DFT results

1. FMnO3Ta [No. 2]: r2SCAN+SOC magnetic anisotropy energy density 0.25 MJ/m³, magnetic anisotropy energy (MAE) 0.12 meV per magnetic atom
2. NaUF5·H2O [No. 14]: r2SCAN+U abs(m_spin) on U (SOC) 1.57 μB
3. TiN(100) contact to ML ZrS3: r2SCAN+rVV10 (remark: the sheet didn't stay whole) energy per unit area to separate the interface into unrelaxed slabs 2.598 J m⁻², out-of-plane spacing between the 2D layer and the electrode 2.587 Å, work function Φ of the contact 2.832 eV, vacuum level change (sheet-covered minus bare surface) 2.341 eV
4. MgS2Zn [No. 115], S-on-Zn antisite (SZn): r2SCAN with HSE06 band edges ZPL energy for hole capture by the -1 charge state 2.19 eV, lattice relaxation energy for hole capture by the -1 charge state 1.09 eV, mean energy of the phonons coupled to hole capture by a centre of charge -1 20 meV, lower limit of the Huang-Rhys parameter for hole capture at q = -1 55.5, classical activation barrier to radiationless hole capture at a centre of charge -1 0.27 eV, emission peak energy for radiative hole capture in charge state -1 1.10 eV
5. Ca2O2Sb2Se3(001) slab [No. 12], top layer half a layer of Se, then Sb: DFT (r2SCAN) surface formation energy 0.2 J m⁻²
6. Zn0.4375Hg0.5625S/Cd0.5Mg0.5S0.9375Te0.0625 on a (110) Zn0.4375Hg0.5625S substrate: HSE06+SOC CBM of the second layer relative to the first layer 0.964 eV, VBM of the first layer relative to the second layer 0.238 eV, theoretical bandgap of the first layer 1.412 eV, theoretical bandgap of the second layer 2.614 eV
7. BaGa2In2 [No. 139], +1.2% biaxial strain in the (110) plane: DFT (r2SCAN) unit-cell edge length a 4.799 Å, unit cell dimension c 11.44 Å, density ρ 6.386 g/cc, nearest-neighbor distance averaged over all atoms 2.896 Å, shortest Ba–neighbor distance in the first coordination shell 3.599 Å, distance from Ba to its farthest first-shell neighbor 3.732 Å
8. SrGeS3 [C2/m]: r2SCAN+rVV10 stiffness coefficient c11 55.7 GPa, stiffness coefficient c12 28.3 GPa, stiffness coefficient c13 32.5 GPa, stiffness coefficient c22 90.8 GPa, stiffness coefficient c23 31.5 GPa, stiffness coefficient c33 57.1 GPa
9. Al2H2Sr [No. 164]: DFT (r2SCAN) mean on-site interatomic force constant (IFC) for Sr 54 N/m, mean on-site interatomic force constant (IFC) for Al 140 N/m, mean on-site interatomic force constant (IFC) for H 60 N/m
10. tribromoborane (BBr3) [No. 176]: HSE06+D3 theoretical band gap 5.1 eV
11. IrNbV4 [No. 216]: DFT-PBEsol bulk modulus B 225 GPa
12. AlB2-type zirconium diboride, species: Al, start: crystal: DFT (r2SCAN) energy liberated by reaction with solid Al 0.00 eV per Al atom, mass of Al taken up in step 1 relative to initial sample mass 0.0 %
13. Ni2In [Fd-3m]: optB88-vdW N(E) within ~0.2 eV of E_F 1.313 states/eV per atom
14. Cs2CaTe2 [Ibam]: r2SCAN+rVV10 electron occupation of the 5p subshell per cesium atom 6.0, band center ε_5p − E_VBM of occupied Cs states -8.41 eV, electron occupation of the 5s subshell per tellurium atom 1.8, band center ε_5s − E_VBM of occupied Te states -9.35 eV, electron occupation of the 5p subshell per tellurium atom 5.4, band center ε_5p − E_VBM of occupied Te states -0.77 eV
15. cadmium metagermanate ilmenite [No. 148], at 600 K: DFT (r2SCAN) intragrain lattice thermal conductivity along a for a grain size of 100 nm 3.5 W/mK, lattice thermal conductivity along the b axis within a single 100 nm grain 3.5 W/mK, lattice thermal conductivity κ_L of an individual 100 nm crystallite along the c axis 2.6 W/mK
16. AlMn2(101) slab [No. 139], 10.5 Å film: DFT-PBEsol (remark: doubtful) E_vac − E_F 4.2 eV